Calculated properties

Within HSE06 with spin–orbit coupling, holes in barium copper zirconium sulfide (Ba2Cu2ZrS5) [C2/m, No. 12] is found to have a Seebeck coefficient (1e+18 cm⁻³ doping, 300 K) of 470 μV K⁻¹, a Seebeck coefficient (1e+19 cm⁻³ doping, 300 K) of 280 μV K⁻¹, a Seebeck coefficient (1e+20 cm⁻³ doping, 300 K) of 141 μV K⁻¹ and a Seebeck coefficient (1e+21 cm⁻³ doping, 300 K) of 58 μV K⁻¹.